Computed values

Pd6NiAu (No. 123) (spins ferromagnetic) was studied in mBEEF (remark: doubtful), where its magnetic moment equals 0.4 μB/atom.